Task: estimate the DFT (PBEsol) result for CuNbTe2 (space group P21/m).
Answer: unit cell volume (Z = 2) 173.1 Å³ and volume per atom 21.63 Å³

Q: What does DFT (PBEsol) give for TaAlO4 (space group P2/c)?
A: The unit cell volume (12 atoms) is 120.8 Å³.

Task: estimate the DFT (PBEsol) result for HfKO3 (space group C2/m).
Answer: unit cell volume (Z = 4) 280.8 Å³

Task: estimate the hybrid DFT (HSE06) result for Pd5ScSb (space group P4/mmm).
Answer: unit cell volume (Z = 1) 119.6 Å³

Task: estimate the DFT (r2SCAN) result for ScAsTe (space group P4/nmm).
Answer: unit cell volume (Z = 2) 134.2 Å³ and volume per atom 22.36 Å³

Q: What does DFT (LDA) give for ordered Mg0.25Cd0.25Zn0.5O (space group P4mm)?
A: The unit cell volume (8 atoms) is 82.74 Å³ and the volume per atom is 10.34 Å³.

Q: What does PET-OMat-S (machine-learned potential) give for SnMg3SrN4 (space group Cm)?
A: The unit cell volume is 261.4 Å³ and the number of formula units Z is 2.

Q: What does PET-OMat-S (machine-learned potential) give for CuTiGeSi (space group P4/nmm)?
A: The unit cell volume (8 atoms) is 115.2 Å³ and the volume per atom is 14.39 Å³.

Q: What does r2SCAN+rVV10 give for Sc3Se5 (space group Cmcm)?
A: The unit cell volume is 793.3 Å³ and the number of formula units Z is 4.

Q: What does DFT (r2SCAN) give for NbV2CN2 (space group Pm)?
A: The unit cell volume (Z = 1) is 61.84 Å³.

Q: What does DFT (PBE) give for HfB12 (space group Fm-3m)?
A: The unit cell volume is 403.0 Å³ and the number of atoms in the cell is 52.

Task: estimate the PET-OMat-S (machine-learned potential) result for Rh10WCr (space group Cm).
Answer: unit cell volume (Z = 2) 336.5 Å³

Q: What does DFT (r2SCAN) give for PbCuEr (space group P63mc)?
A: The unit cell volume is 133.2 Å³ and the number of formula units Z is 2.

Task: estimate the rev-vdW-DF2 result for Tl4CdI6 (space group P4/mnc).
Answer: unit cell volume 814.4 Å³ and number of formula units Z 2

Task: estimate the vdW-DF3-opt2 result for ZrNbNi2Si4 (space group P4mm).
Answer: unit cell volume 115.5 Å³ and number of formula units Z 1

Task: estimate the r2SCAN+rVV10 result for SnMoO2 (space group P3m1).
Answer: unit cell volume (Z = 1) 53.25 Å³

Q: What does r2SCAN+rVV10 give for Ba5KSiAsO2 (space group Pmc21)?
A: The unit cell volume is 590.8 Å³ and the number of formula units Z is 2.

Q: What does r2SCAN+rVV10 give for TlSO2Cl (space group P21)?
A: The unit cell volume (10 atoms) is 229.6 Å³ and the volume per atom is 22.96 Å³.

Q: What does DFT (r2SCAN) give for ordered AgGeSbSe2.5S0.5 (space group P21)?
A: The unit cell volume is 624.7 Å³, the number of atoms in the cell is 24 and the volume per atom is 26.03 Å³.

Q: What does PET-OMAD-S (machine-learned potential) give for Mo2NbTaAs8 (space group Cm)?
A: The unit cell volume is 411.3 Å³ and the number of formula units Z is 2.

Q: What does DFT (PBEsol) give for Sc2SbAsO6 (space group R3m)?
A: The unit cell volume (hexagonal axes, Z = 3) is 433.6 Å³.

Q: What does DFT (r2SCAN) give for π-SmBO3 (space group C2/c)?
A: The unit cell volume is 695.4 Å³ and the number of atoms in the cell is 60.

Q: What does DFT (PBEsol) give for RhSn (space group P63/mmc)?
A: The unit cell volume (Z = 2) is 75.04 Å³.

Q: What does DFT (r2SCAN) give for PmKF4 (space group P4/mmm)?
A: The unit cell volume (Z = 1) is 96.60 Å³.

Q: What does DFT (PBEsol) give for Hg8N4I3Cl (space group P-3m1)?
A: The unit cell volume is 437.5 Å³ and the number of formula units Z is 1.

Task: estimate the DFT (LDA) result for Zr2CAs (space group P63/mmc).
Answer: unit cell volume 126.2 Å³ and number of atoms in the cell 8

Q: What does DFT (LDA) give for ordered TlGaS1.5Te0.5 (space group Pm) (remark: doubtful: it relaxed to a cell whose proportions differ from the given one's by over 8%)?
A: The unit cell volume (8 atoms) is 188.5 Å³.

Task: estimate the hybrid DFT (HSE06) result for CsYO2 (space group P63/mmc).
Answer: unit cell volume (8 atoms) 147.0 Å³

Q: What does hybrid DFT (HSE06) give for Hf3SrBaSe8 (space group Cm)?
A: The unit cell volume (Z = 2) is 780.5 Å³ and the volume per atom is 30.02 Å³.

Q: What does DFT (r2SCAN) give for Cu3NiZr2Si4 (space group P-4m2)?
A: The unit cell volume (Z = 1) is 140.5 Å³.

Task: estimate the SevenNet-0 (machine-learned potential) result for CrSi2 (space group I4/mmm).
Answer: unit cell volume 71.55 Å³ and number of atoms in the cell 6

Task: estimate the HSEsol result for Be7Cu16SrGe8Te32 (space group P-4).
Answer: unit cell volume (Z = 1) 1652 Å³